DFT results

formula & symmetry & case & method & electronic heat capacity coefficient γ [mJ/(mol K²)] \\
\hline
chromium molybdenum phosphide CrMoP₂ & #164 & (3,3) superlattice & PBEsol+DMFT & 7.036 \\
titanium tungsten nitride Ti₂W₂N₃ & #139 & - & PBEsol+DMFT & 6.160 \\
vanadium nickel silicide VNiSi & #62 & uniaxial strain ε = -1.2% along [001] & PBEsol+DMFT & 8.139 \\
Au₃Ni₂In intermetallic & #187 & - & PBEsol+DMFT & 16.668 \\
ordered Hf₀.₅Zr₁.₅MoSi₂ & #38 & - & PBEsol+DMFT & 3.790 \\
VPd₅ intermetallic & #65 & - & PBEsol+DMFT & 32.310 \\
barium iridium rhodium oxide BaIrRhO₆ & #149 & - & PBEsol+DMFT & 8.127 \\
TaW₅Mo₄ intermetallic & #123 & (001) biaxial strain, ε∥ = +3%, ε⊥ = 0 & PBEsol+DMFT & 15.13 \\